According to DFT-r2SCAN, Ti$_{4}$Ta$_{2}$Nb$_{2}$Mo [#2] has a formation energy relative to the convex hull of 43 meV per atom, an atomization energy per atom of 5.91 eV/atom, a density of states at the Fermi level of 1.27 per eV per atom, a γ$_{bare}$ of 26.82 mJ/(mol K²), a density ρ of 8.91 g/cm³ and an energy of formation including the spin-orbit interaction of -0.012 eV/atom. According to PBEsol+DMFT, Pb3Nb2HfO9 [P-3m1] has a Sommerfeld coefficient γ of 17.13 mJ/(mol K²).